Computed values

hexagonal Pu3Br3F5 (space group No. 189) / r²SCAN+rVV10 / energy above hull 116 meV/atom / cohesive energy 5.01 eV/atom / states at Fermi level 0.84 per eV per atom / unenhanced Sommerfeld coefficient 21.8 mJ/(mol K²) / density 6.62 g/cm³ / formation energy with spin-orbit coupling -3.138 eV/atom
tetragonal Be3ZnO4 (space group No. 121) / r2SCAN / isochoric heat capacity (50 K) 6.4 J/(mol K) / isochoric heat capacity (100 K) 25.6 J/(mol K) / isochoric heat capacity (200 K) 76.0 J/(mol K) / isochoric heat capacity (298 K) 118.4 J/(mol K) / isochoric heat capacity (600 K) 172.0 J/(mol K) / isochoric heat capacity (1000 K) 188.8 J/(mol K)
tetragonal Pt4PdSc5 (space group No. 123) / r2SCAN / energy above hull 16 meV/atom / cohesive energy 5.93 eV/atom / states at Fermi level 0.54 per eV per atom / unenhanced Sommerfeld coefficient 12.8 mJ/(mol K²) / density 10.4 g/cm³ / formation energy with spin-orbit coupling -1.210 eV/atom
tetragonal Ga2Pd5Zr (space group No. 139) / r2SCAN / energy above hull 24 meV/atom / cohesive energy 4.71 eV/atom / states at Fermi level 0.31 per eV per atom / unenhanced Sommerfeld coefficient 5.84 mJ/(mol K²) / density 10.41 g/cm³
tetragonal AgTlI2 (space group No. 140) / r²SCAN+rVV10, harmonic, at constant volume / harmonic heat capacity at 298 K by r2SCAN 98.8 J/(mol K)
cubic MoV4Ta (space group No. 216) / r2SCAN / energy above hull 20 meV/atom / cohesive energy 5.48 eV/atom / states at Fermi level 0.26 per eV per atom / unenhanced Sommerfeld coefficient 3.60 mJ/(mol K²) / density 9.16 g/cm³ / formation energy with spin-orbit coupling -0.103 eV/atom
orthorhombic Pd2Nb (space group No. 71) / PBEsol+DMFT / electronic heat capacity coefficient γ 4.575 mJ/(mol K²)
gamma-MoC (space group P-6m2) / r²SCAN, harmonic / vibrational entropy at 298 K by r2SCAN 26.6 J/(mol K) / highest phonon at Γ without the LO shift by r2SCAN 605 cm⁻¹ / most imaginary phonon (negative, or 0 if there is none) by r2SCAN 0 cm⁻¹ / lowest optical phonon at Γ (negative if imaginary) by r2SCAN 514 cm⁻¹ / mean phonon frequency by r2SCAN 436 cm⁻¹ / zero-point energy by r2SCAN 81.2 meV per atom; vs measured: MoC (phase not stated): standard entropy = 34.309 J/(mol K) (298 K)
Ti5In4, (110) film, about 7 Å thick, with Pb for the outermost In / PBEsol+DMFT / electronic heat capacity coefficient γ 31.671 mJ/(mol K²)
tetragonal Zn9Au4La (space group No. 140) / r2SCAN / energy above hull 0.0 meV/atom / cohesive energy 2.59 eV/atom / states at Fermi level 0.35 per eV per atom / unenhanced Sommerfeld coefficient 11.6 mJ/(mol K²) / density 10.74 g/cm³ / formation energy with spin-orbit coupling -0.401 eV/atom
cubic Lu2BaO4 (space group No. 227) / r2SCAN / vibrational entropy (50 K) 18.2 J/(mol K) / vibrational entropy (100 K) 55.3 J/(mol K) / vibrational entropy (200 K) 123.9 J/(mol K) / vibrational entropy (298 K) 178.5 J/(mol K) / vibrational entropy (600 K) 289.8 J/(mol K) / vibrational entropy (1000 K) 376.6 J/(mol K)
Ti2Pd3 (space group Cmcm) / r2SCAN / vibrational entropy (50 K) 19.5 J/(mol K) / vibrational entropy (100 K) 62.0 J/(mol K) / vibrational entropy (200 K) 131.0 J/(mol K) / vibrational entropy (298 K) 177.0 J/(mol K) / vibrational entropy (600 K) 261.5 J/(mol K) / vibrational entropy (1000 K) 325.0 J/(mol K)
(100) tetragonal Ga2NbTa2 surface (space group No. 127), 3.4 Å thick / PBEsol+DMFT / electronic heat capacity coefficient γ 12.645 mJ/(mol K²)
hexagonal Os3Sc2Ge (space group No. 194), element: Ge / a learned potential, harmonic, at constant volume, on a structure that the potential relaxed and DFT didn't / harmonic heat capacity at 298 K by a learned potential 141.6 J/(mol K)
hexagonal lanthanum phosphate (LaPO4) / r2SCAN / vibrational entropy (50 K) 9.0 J/(mol K) / vibrational entropy (100 K) 32.4 J/(mol K) / vibrational entropy (200 K) 78.0 J/(mol K) / vibrational entropy (298 K) 114.6 J/(mol K) / vibrational entropy (600 K) 196.8 J/(mol K) / vibrational entropy (1000 K) 266.4 J/(mol K); vs measured: LaPO4 (monazite, P21/c): standard entropy = 108.7 J/(mol K) (298 K)
tetragonal Ru2MoSi (space group No. 123) / r2SCAN / lowest optical phonon at the zone centre (negative if imaginary) 142.4 cm⁻¹ / mean linear thermal expansion coefficient at 300 K 7.616 10⁻⁶/K / mean Grüneisen parameter at 300 K 2.380 / heat capacity at constant pressure at 300 K 93.44 J/(mol K) / entropy at 298.15 K 110.80 J/(mol K)
monoclinic SrBa2 (space group No. 8) / r2SCAN / energy above hull 0.0 meV/atom / cohesive energy 2.01 eV/atom / states at Fermi level 0.42 per eV per atom / unenhanced Sommerfeld coefficient 3.00 mJ/(mol K²) / density 3.16 g/cm³
non-crystalline (SiO2)0.438(TiO2)0.379(Nb2O5)0.183 / r²SCAN+rVV10 (remark: a learned potential made the glass) / vibrational entropy at 300 K 2.06 k_B per atom / zero-point energy 84.3 meV/atom
monoclinic NiZr2S4 (space group No. 8), -4.5% strain applied along the [010] axis / PBEsol+DMFT / electronic heat capacity coefficient γ 0.588 mJ/(mol K²)
orthorhombic Ca5Ge2P6 (space group No. 55) / r2SCAN / isochoric heat capacity (50 K) 61 J/(mol K) / isochoric heat capacity (100 K) 172 J/(mol K) / isochoric heat capacity (200 K) 268 J/(mol K) / isochoric heat capacity (298 K) 296 J/(mol K) / isochoric heat capacity (600 K) 317 J/(mol K) / isochoric heat capacity (1000 K) 321 J/(mol K)
monoclinic FeZr2Hf (space group No. 12) / r2SCAN / energy above hull 111 meV/atom / cohesive energy 5.60 eV/atom / states at Fermi level 0.89 per eV per atom / unenhanced Sommerfeld coefficient 8.36 mJ/(mol K²) / density 8.70 g/cm³ / formation energy with spin-orbit coupling 0.001 eV/atom
rock-salt CsBr (space group Fm-3m) / PET-OMAD-S (machine-learned potential) / mean linear thermal expansion coefficient at 300 K 38.90 10⁻⁶/K / mean Grüneisen parameter at 300 K 1.581 / heat capacity at constant pressure at 300 K 52.28 J/(mol K) / entropy at 298.15 K 117.84 J/(mol K); vs measured: CsBr (Pm-3m): heat capacity = 52.93 J/(mol K) (298 K), standard entropy = 113.05 J/(mol K) (298 K); CsBr (cubic, Pm-3m): linear thermal expansion coefficient = 48 10⁻⁶/K (single crystal); CsBr (phase not stated): Grüneisen parameter = 1.93 (at normal volume (V/V0 = 1))
tetragonal CuIr3Y2P4 (space group No. 115) / r2SCAN / energy above hull 101 meV/atom / cohesive energy 5.70 eV/atom / states at Fermi level 0.39 per eV per atom / unenhanced Sommerfeld coefficient 9.2 mJ/(mol K²) / density 9.73 g/cm³ / formation energy with spin-orbit coupling -0.993 eV/atom
monoclinic Ag2OsSc8 (space group No. 12) / r2SCAN / energy above hull 0.0 meV/atom / cohesive energy 4.44 eV/atom / states at Fermi level 0.30 per eV per atom / unenhanced Sommerfeld coefficient 7.7 mJ/(mol K²) / density 5.38 g/cm³ / formation energy with spin-orbit coupling -0.251 eV/atom
rhombohedral PtRh (space group No. 166) / r2SCAN / energy above hull 26 meV/atom / cohesive energy 5.56 eV/atom / states at Fermi level 1.64 per eV per atom / unenhanced Sommerfeld coefficient 7.74 mJ/(mol K²) / density 17.05 g/cm³ / formation energy with spin-orbit coupling -0.013 eV/atom
KSn(C2O4)F (space group P21/c) / r²SCAN+rVV10 / vibrational entropy (50 K) 26.1 J/(mol K) / vibrational entropy (100 K) 73.8 J/(mol K) / vibrational entropy (200 K) 151.2 J/(mol K) / vibrational entropy (298 K) 207.9 J/(mol K) / vibrational entropy (600 K) 329.4 J/(mol K) / vibrational entropy (1000 K) 432.0 J/(mol K)
(100) tetragonal CoCuLaP2 surface (space group No. 119), 5.9 Å thick / PBEsol+DMFT / electronic heat capacity coefficient γ 11.675 mJ/(mol K²)
Ga2(HPO3)3 (space group P63/m) / r2SCAN / vibrational entropy (50 K) 19 J/(mol K) / vibrational entropy (100 K) 63 J/(mol K) / vibrational entropy (200 K) 160 J/(mol K) / vibrational entropy (298 K) 245 J/(mol K) / vibrational entropy (600 K) 449 J/(mol K) / vibrational entropy (1000 K) 632 J/(mol K)
rhombohedral SnAg3Te3 (space group No. 148) / r²SCAN+rVV10 / energy above hull 45 meV/atom / cohesive energy 3.04 eV/atom / states at Fermi level 0.25 per eV per atom / unenhanced Sommerfeld coefficient 4.13 mJ/(mol K²) / density 7.27 g/cm³ / formation energy with spin-orbit coupling -0.104 eV/atom
tetragonal tungsten digermanide (WGe2) (space group No. 139) / r2SCAN / isochoric heat capacity (50 K) 16.2 J/(mol K) / isochoric heat capacity (100 K) 45.6 J/(mol K) / isochoric heat capacity (200 K) 65.1 J/(mol K) / isochoric heat capacity (298 K) 70.2 J/(mol K) / isochoric heat capacity (600 K) 73.8 J/(mol K) / isochoric heat capacity (1000 K) 74.4 J/(mol K)
tetragonal In5CoTi (space group No. 123) / r2SCAN / energy above hull 91 meV/atom / cohesive energy 3.11 eV/atom / states at Fermi level 0.45 per eV per atom / unenhanced Sommerfeld coefficient 7.35 mJ/(mol K²) / density 7.92 g/cm³
In2TeS5 (space group P1) / r²SCAN+rVV10 / vibrational entropy (50 K) 51.2 J/(mol K) / vibrational entropy (100 K) 113.6 J/(mol K) / vibrational entropy (200 K) 213.6 J/(mol K) / vibrational entropy (298 K) 283.2 J/(mol K) / vibrational entropy (600 K) 416.0 J/(mol K) / vibrational entropy (1000 K) 516.8 J/(mol K)